Simulation summary

compound  space group  case  theory  remark  result
BeZn3SeTe3  Cm  (010) surface, 10.3 Å film  r2SCAN+D4  -  surface ionization energy 5.6 eV
Pd9CrSc2  P4/mmm  -  r²SCAN  -  avg. Bader charge (Sc) 1.67 e; avg. Bader charge (Cr) 1.01 e; avg. Bader charge (Pd) -0.48 e
(211) PaB4 surface  P4/mbm  -  r2SCAN+rVV10  -  work function φ 4.1 eV
TiOF2  C2221  -  r2SCAN+rVV10 and r2SCAN  -  max. longitudinal piezo coefficient e 0.12 C m⁻²; piezoelectric coefficient d_33 maximized over crystal orientation 2.0 pC/N; largest shear piezoelectric strain coefficient 23.8 pC/N; hydrostatic piezoelectric strain coefficient (magnitude) 0.0 pC/N; maximum longitudinal piezoelectric voltage coefficient 11.6 mV m/N; highest thickness coupling coefficient k_t² 0.5 %
Au2Se4O11  C2/c  O self-interstitial (O_i)  r2SCAN with HSE06 band edges  -  zero-phonon line for electron capture in charge state +1 2.49 eV; reorganisation energy λ for electron capture by a centre of charge +1 2.13 eV
RuV2Nb  Fm-3m  -  r²SCAN  -  Fermi-level DOS projected onto Nb 4d orbitals (per eV per Nb atom) 0.46; Fermi-level DOS projected onto V 3d orbitals (per eV per V atom) 0.45; Fermi-level DOS projected onto Ru 4d orbitals (per eV per Ru atom) 0.33
La2Co3  Cmce  La 3d core level, reference: fcc lanthanum, in space group 225  r²SCAN  -  initial-state core-level shift -0.57 eV
CuFeCr4S8  F-43m  -  r²SCAN  -  mean onsite force constant of the copper atoms 77 N/m; mean onsite force constant of the iron atoms 162 N/m; mean onsite force constant of the chromium atoms 183 N/m; mean onsite force constant of the sulfur atoms 152 N/m
MnCuSb2  P-3m1  -  r²SCAN  -  ħω_p (intraband, unscreened) 4.75 eV; unscreened plasma energy (minimum over polarisation directions) 4.22 eV; energy of the lowest plasmon mode 15.77 eV; Q_LSP (−ε′/ε″) at 633 nm 0.51; α_s (opaque sample) 33 %; luminous transmittance of a 10 nm thick film 19 %
rhombohedral silver bismuth diselenide  R-3m  -  HSE06+SOC  -  S_a (undoped, 300 K) -5 μV/K; S_a (undoped, 600 K) 34 μV/K; S_a (undoped, 900 K) 60 μV/K; Seebeck coefficient S_c of the undoped material at 300 K 574 μV/K; Seebeck coefficient S_c of the undoped material at 600 K 475 μV/K; Seebeck coefficient S_c of the undoped material at 900 K 393 μV/K
BaSF  Cmce  -  r²SCAN  -  B_0 52 GPa
SnAg2BaSeS3  P1  vacant Ag site (VAg), site at 0 0 0, multiplicity 1, Wyckoff letter a  HSE  -  (0/1-) acceptor level above the valence band 0.04 eV; (0/1-) acceptor level below the conduction band 1.17 eV
In2Zn3O6  P2_1/m  -  r2SCAN shifted to the HSE06 gap  -  n(589 nm, E ⊥ ab) 2.04; RI at 589 nm (along b) 2.09; refractive index for 589 nm light polarised parallel to the a-axis 2.09
GaFeMo2N  P4/mmm  -  r²SCAN  -  λ_dip (reflectance) 670 nm; reflectivity at the bottom of the spectral dip 56 %
needle-like SrHfSe3  Pnma  -  r2SCAN+rVV10  -  electron effective mass along b 0.32 mₑ; effective mass of electrons along the crystallographic a axis 0.47 mₑ; electron effective mass m_e* along the c direction 0.54 mₑ
InGaAs2(100) [zincblende (110)]/CdGeAs2(110) heterointerface  -  -  r2SCAN+rVV10 with HSE06 band edges  not checked against measurements  VBO (InGaAs2 relative to CdGeAs2) 0.04 eV; CBO (InGaAs2 relative to CdGeAs2) 0.14 eV